Calculated properties

Ta2V3C4 in C2/m, interstitial P | r2SCAN (remark: with one C atom pushed out of its site, with the framework broken) | binding energy E$_b$ of one inserted P atom -1.45 eV